Within r²SCAN with HSE06 band edges, Ni on Sr's site in BaSr2O3 (P-3m1) is found to have an emission width at 300 K (hole capture at charge -1) of 0.72 eV.
Within r²SCAN with HSE06 band edges, substitutional Li on the Ca site (LiCa) in wollastonite-2M (CaSiO$_{3}$) (Wyckoff position 4e at (0.03, 0.12, 0.25)) (remark: further charges may be stable) is found to have an emission width at 300 K (electron capture at charge 0) of 0.79 eV.
Within r²SCAN with HSE06 band edges, cerium substituting for bismuth in tetragonal scheelite bismuth orthovanadate is found to have an emission width at 300 K (hole capture at charge 0) of 0.52 eV.
Within r²SCAN with HSE06 band edges, the Be vacancy (VBe) in zincblende BeSe (remark: further charges may be stable) is found to have an emission width at 300 K (electron capture at charge -1) of 0.34 eV.